Simulation summary

Ag3MnF7 (Cm) / r2SCAN+U (remark: without LO-TO splitting) / highest-frequency Γ mode without LO–TO splitting: 537 1/cm
Sn5S2Te3 (Cm), +2% biaxial strain in the (001) plane / LDA (remark: without LO-TO splitting) / highest-frequency Γ mode without LO–TO splitting: 216 1/cm
Hf5S8 (R-3m) / r²SCAN (remark: has imaginary modes; without LO-TO splitting) / highest-frequency Γ mode without LO–TO splitting: 398 1/cm
Hf-Bi compound HfBi2 (#129) / SevenNet-l3i5 (machine-learned potential) (remark: without LO-TO splitting) / highest-frequency Γ mode without LO–TO splitting: 103 1/cm
SrZn2AgGa (I4mm) / PET-MAD-S 1.6 (machine-learned potential) (remark: without LO-TO splitting) / highest-frequency Γ mode without LO–TO splitting: 194 1/cm
cesium silver telluride Cs3AgTe (#176), -1.5% strain along [0001], no Poisson relaxation / HSE (remark: without LO-TO splitting) / highest-frequency Γ mode without LO–TO splitting: 146 1/cm
Sc2GeSe4 (R-3m) / MACE-MPA-0+D3(BJ) (machine-learned potential) (remark: without LO-TO splitting) / highest-frequency Γ mode without LO–TO splitting: 283 1/cm
hafnium zirconium carbide HfZr2C3 (#156) / r²SCAN (remark: without LO-TO splitting) / highest-frequency Γ mode without LO–TO splitting: 676 1/cm
Tl3SO4F (#215), in the unit cell of Cs3SO4F / r²SCAN (remark: without LO-TO splitting) / highest-frequency Γ mode without LO–TO splitting: 986 1/cm
W3Si5C8 (#156) / PET-OMAD-S (machine-learned potential) (remark: without LO-TO splitting) / highest-frequency Γ mode without LO–TO splitting: 855 1/cm
Ba2Mg3Si4 (C2/m) / r²SCAN (remark: without LO-TO splitting) / highest-frequency Γ mode without LO–TO splitting: 396 1/cm
barium indium arsenide Ba3In2As4 (#12) / PET-MAD-S 1.6 (machine-learned potential) (remark: without LO-TO splitting) / highest-frequency Γ mode without LO–TO splitting: 195 1/cm
SiBr2Cl (C2/m), at 1 GPa / rVV10 (remark: without LO-TO splitting) / highest-frequency Γ mode without LO–TO splitting: 564 1/cm
Sc3IrCuNiAl3 (#189) / PET-OMat-S (machine-learned potential) (remark: without LO-TO splitting) / highest-frequency Γ mode without LO–TO splitting: 348 1/cm
Ca2TiSnSi2O10 (#2) / r²SCAN (remark: without LO-TO splitting) / highest-frequency Γ mode without LO–TO splitting: 976 1/cm
ordered MgSe0.5Te0.5 (#123) / PET-OMat-S (machine-learned potential) (remark: without LO-TO splitting) / highest-frequency Γ mode without LO–TO splitting: 235 1/cm
Mg-Ir-Ga compound MgIrGa (#107), +2% isotropic strain within the (001) plane / LDA (remark: without LO-TO splitting) / highest-frequency Γ mode without LO–TO splitting: 335 1/cm
barium ruthenium cadmium oxide Ba2RuCdO6 (#225) / MACE-MPA-0 (machine-learned potential) (remark: without LO-TO splitting) / highest-frequency Γ mode without LO–TO splitting: 698 1/cm
A15 Mo3Si (Pm-3n) / PET-OMat-S (machine-learned potential) (remark: without LO-TO splitting) / highest-frequency Γ mode without LO–TO splitting: 325 1/cm
sodium aluminum scandium telluride Na2AlScTe4 (#10) / PET-OMat-S (machine-learned potential) (remark: without LO-TO splitting) / highest-frequency Γ mode without LO–TO splitting: 279 1/cm
lithium nitride Li3N (#221), -1.5% [001] uniaxial strain / GGA-PBEsol (remark: without LO-TO splitting) / highest-frequency Γ mode without LO–TO splitting: 737 1/cm
hafnium gallium carbide Hf2Ga2C (#166) / GGA-PBEsol (remark: without LO-TO splitting) / highest-frequency Γ mode without LO–TO splitting: 632 1/cm
cesium rubidium tin oxide CsRbSn2O3 (#166), -0.8% isotropic strain within the (10-10) plane / HISS (remark: without LO-TO splitting) / highest-frequency Γ mode without LO–TO splitting: 734 1/cm
Cu3Au-type Mn3Pt, +1.2% [110] uniaxial strain / r²SCAN (remark: doubtful: the cells may differ in a second way, such as a distortion that only some of them made, so their differences needn't come from the stated change; without LO-TO splitting) / highest-frequency Γ mode without LO–TO splitting: 278 1/cm